First-principles data

Crystal; Space group; Method; Volume of the unit cell [Å³]; Number of formula units Z; Volume per atom [Å³]
MnFePtCo; P4mm, no. 99; GGA-PBEsol; 50.58; 1; 12.64